cubic RhIrZnSn [F-43m] / r2SCAN / wavelength of the reflectance dip: 660 nm / reflectivity at the dip wavelength: 45 %
zirconium ditelluride (0001) (P-3m1)/tin(IV) fluoride (001) (I4/mmm) / r²SCAN+rVV10 with HSE06 band edges (remark: this method failed a lab check: a barrier's change between two metals on one substrate) / n-type Schottky barrier height: 0.0376 eV / p-type Schottky barrier height: 5.51 eV
monoclinic ordered Zr0.5Ti0.5O2 [C2], under biaxial strain of +3% in the (001) plane / PBEsol / lowest zone-centre optic mode frequency (negative when imaginary): 140.5 cm⁻¹
TiW3 [Fm-3m] / r²SCAN with the RPA's correction / mean formation energy of a set of vacancies (RPA-corrected): 3.64 eV
Sr2Pb [Pnma], (001) surface, 10.1 Å film / HSE06 / theoretical electronic band gap: 0.23 eV
B2 HfCo / RPBE / Hf spin magnetic moment ms: 0.08 Bohr magnetons / Co spin magnetic moment ms: 1.15 Bohr magnetons
monoclinic HfV2O6 [C2/m] / r²SCAN+U+rVV10 / largest local moment: 0.73 Bohr magnetons / μ_0M_s: 0.00 T / FM stabilisation energy against the most favourable competing order: -1 meV per magnetic atom
tetragonal CrRh2Sn [I4/mmm] / LDA / net spin moment: 0.00 Bohr magnetons per atom
cubic ErRh3B [Pm-3m] / r2SCAN / real relative permittivity (n² − k²) at 633 nm: 14 / imaginary permittivity ε″ at 633 nm: 27
rhombohedral NdFe3(BO3)4 [R32] / r²SCAN+U and HSE06 / maximum longitudinal piezoelectric stress coefficient: 1.03 C/m2 / maximum longitudinal piezoelectric coefficient d33*: 11.6 pC/N / max. shear d coefficient: 26.7 pC/N / absolute value of the hydrostatic piezoelectric charge coefficient: 0.0 pC/N / max. longitudinal piezo voltage constant g: 77.5 mV m/N / largest squared thickness coupling factor: 2.6 %
triclinic KFe2Al3Si2O10(OH)2 [P1] / r²SCAN+U / n(H 1s) per atom summed over filled states: 0.3 / DOS-weighted average of E − E_VBM over occupied H 1s states: -8.04 eV / n(Si 3p) per atom summed over filled states: 0.9 / DOS-weighted average of E − E_VBM over occupied Si 3p states: -5.88 eV / n(O 2p) per atom summed over filled states: 5.2 / DOS-weighted average of E − E_VBM over occupied O 2p states: -4.45 eV
Sc5Sn3 on 4H-SiC(0001) / r2SCAN / specific interfacial energy: 1.88 J m⁻²